{"compound": "Ta2V4O9", "space_group": "P-3c1", "method": "r2SCAN+U", "conventional cell volume (Z = 2) [Å³]": 333.0}
{"compound": "Sn2SeS", "space_group": "R3m", "method": "hybrid DFT (HSE06)", "conventional cell volume (hexagonal axes) [Å³]": 319.0, "number of atoms in the cell": 12}
{"compound": "ZrTi5N2", "space_group": "P3m1", "method": "DFT (r2SCAN)", "conventional cell volume [Å³]": 115.4, "number of formula units Z": 1, "volume per atom [Å³]": 14.43}
{"compound": "SnSi7", "space_group": "R3", "method": "DFT (PBEsol)", "conventional cell volume (hexagonal axes) [Å³]": 460.5, "number of atoms in the cell": 24}
{"compound": "Hf2ZrCN2", "space_group": "C2", "method": "SevenNet-0 (machine-learned potential)", "conventional cell volume (24 atoms) [Å³]": 293.0}
{"compound": "Li3ZnSi", "space_group": "R3m", "method": "DFT (r2SCAN)", "conventional cell volume (hexagonal axes) [Å³]": 209.6, "number of formula units Z": 3}
{"compound": "WTa3", "space_group": "P4/mmm", "method": "DFT (PBEsol)", "conventional cell volume [Å³]": 68.27, "number of formula units Z": 1}
{"compound": "CsLiThBr6", "space_group": "P-31c", "method": "r2SCAN+rVV10", "conventional cell volume [Å³]": 717.7, "number of atoms in the cell": 18}
{"compound": "Ga2AlAs2Sb", "space_group": "Imm2", "method": "PET-OMAD-S (machine-learned potential)", "conventional cell volume [Å³]": 296.5, "number of formula units Z": 2}
{"compound": "MgAl2N2", "space_group": "R-3m", "method": "PET-OMat-S (machine-learned potential)", "conventional cell volume (hexagonal axes) [Å³]": 171.5, "number of atoms in the cell": 15}
{"compound": "Rh2PtNiAl4", "space_group": "R-3m", "method": "HISS", "conventional cell volume (hexagonal axes) [Å³]": 311.8, "number of atoms in the cell": 24, "volume per atom [Å³]": 12.99}
{"compound": "zinc tin arsenide", "space_group": "P-4m2", "method": "DFT (PBEsol)", "conventional cell volume [Å³]": 99.95, "number of formula units Z": 1}
{"compound": "ZnSO4", "space_group": "I-4", "method": "DFT (PBE)", "conventional cell volume (Z = 2) [Å³]": 190.8}
{"compound": "Sm30O44(O2)", "space_group": "C2/m", "method": "DFT (r2SCAN)", "conventional cell volume [Å³]": 2268, "number of atoms in the cell": 152}
{"compound": "Hf6ZrTiN8", "space_group": "Fm-3m", "method": "PET-OMat-S (machine-learned potential)", "conventional cell volume (64 atoms) [Å³]": 734.7, "volume per atom [Å³]": 11.48}
{"compound": "In3Al2P4Bi", "space_group": "R3m", "method": "DFT (PBEsol)", "conventional cell volume (hexagonal axes, 30 atoms) [Å³]": 765.8}